First-principles data

Crystal; Symmetry; Case; Method; Remark; Formation energy with Fermi level in mid gap [eV]
HT-clinoenstatite magnesium metasilicate; -; oxygen self-interstitial, at the allowed chemical potentials that minimize its formation energy; r2SCAN with HSE06 band edges; -; 2.56
NH4CsF2; Pnma; substitutional barium impurity at the cesium site, in equilibrium with the host's decomposition products; r2SCAN with HSE06 band edges; -; -0.05
ordered ZnTe0.5Se0.5; I-42d; selenium vacancy, at the allowed chemical potentials that minimize its formation energy; r2SCAN+rVV10 with HSE06 band edges; further charges may be stable; 2.17
SnZrS3; Pnma; substitutional fluorine impurity at the sulfur site, growth environment most conducive to this defect, lattice site 4c (0.17, 0.25, 0.49); r2SCAN+rVV10 with HSE06 band edges; -; 0.50